Simulation summary

## Mn2SSe2 (space group R-3m), sheet, 1 layer
hybrid DFT (HSE06) results
net spin moment: 1.60 μB/atom

## rhombohedral RuAlCl6 (space group R-3m, No. 166), +1% uniaxial strain along [0001]
hybrid DFT (HSE06) results
remark: not the ground state
net spin moment: 0.00 μB/atom

## cubic Fr2RbEuF6 (space group Fm-3m, No. 225)
DFT (r2SCAN) results
net spin moment: 0.60 μB/atom

## rhombohedral EuHfSb2 (space group R-3m, No. 166)
r2SCAN+rVV10 results
net spin moment: 0.00 μB/atom

## rhombohedral ZrTaC2 (space group R-3m, No. 166)
DFT (LDA) results
net spin moment: 0.00 μB/atom

## cubic MnIr2Ge (space group Fm-3m, No. 225), on the lattice of ZnIr2Ge
TM results
net spin moment: 1.25 μB/atom

## orthorhombic Ti2Ni3 (space group Cmcm, No. 63)
DFT (r2SCAN) results
net spin moment: 0.00 μB/atom

## cubic PuRh3 (space group Pm-3m, No. 221)
DFT (r2SCAN) results
net spin moment: 0.00 μB/atom